First-principles data

Zr₇Mg₅ [Cm, no. 8]
functional: DFT-r2SCAN
plasma frequency: 1.56 eV
rms Fermi velocity: 1.81 ×10⁵ m/s
resistivity times mean free path: 40.2 ×10⁻¹⁶ Ω m²
lowest plasma frequency: 1.37 eV
highest plasma frequency: 1.65 eV
resistivity times mean free path along best axis: 36.6 ×10⁻¹⁶ Ω m²

InCo₂Mn [Fm-3m, no. 225]
functional: PBEsol+SOC
net magnetic moment: 1.1 μB/atom

MnSbO₂I [P2₁/m, no. 11], constrained to the CdSbO₂I lattice
functional: DFT-r2SCAN
lowest optical phonon at the zone centre (negative if imaginary): 34.70 cm⁻¹

SrSi6N8 [Imm2], Sr vacancy, in the growth that favours it most
functional: r2SCAN with HSE06 band edges
formation energy with Fermi level at valence band top (charge -2): 8.47 eV